First-principles data

Task: estimate the GW (G0W0 from PBEsol) result for calcite-type ScBO3 (space group R-3c).
Answer: calculated band gap 7.07 eV